* Zr-Ti-V compound ZrTiV₄ (space group I-4m2, no. 119): r²SCAN field gradient Vzz (Zr) 7.56 ×10²¹ V/m², field gradient's asymmetry (Zr) 0.00, quadrupole coupling size (Zr) 32.2 MHz, highest NQR line (Zr) 9.65 MHz, field gradient Vzz (Ti) -2.47 ×10²¹ V/m², field gradient's asymmetry (Ti) 0.00
* CrRh2O6 (space group P-31m): r²SCAN site moments (Cr) 1.92 μB, site moments (Rh) -0.45 μB, site moments (O) -0.20 μB
* Cr-Fe-Ru compound CrFe₂Ru (space group P4/mmm, no. 123): HSE computed band gap 0.00 eV
* Ca-Ag-Al compound Ca₃Ag₂Al₇ (space group R-3m, no. 166), (10-11) surface plane, half a plane of Ca termination above Al: r²SCAN work function 3.06 eV
* Ti-Ni-Pt compound TiNi₂Pt₂ (space group P2/c, no. 13), 2/2 superlattice: r²SCAN volume 13.6 Å³/atom
* ClF₄Rb (space group C2/c, no. 15): r²SCAN energy above hull 0.0 meV/atom, cohesive energy 2.47 eV/atom, density 3.08 g/cm³
* BaCuO₆Te₂ (space group C2/c, no. 15): r²SCAN+U electrons per atom (filled shells, Ba 5p) 5.9, band centre from the valence band top (filled shells, Ba 5p) -10.47 eV, electrons per atom (filled shells, Cu 3d) 9.2, band centre from the valence band top (filled shells, Cu 3d) -3.52 eV, electrons per atom (filled shells, Te 5s) 1.3, band centre from the valence band top (filled shells, Te 5s) -8.04 eV
* GaN(110) (F-43m)/Pb₂O₃(100) (P2₁/c) heterointerface: r²SCAN+rVV10 with HSE06 band edges valence offset (film less substrate) 0.273 eV, conduction offset (film less substrate) 1.29 eV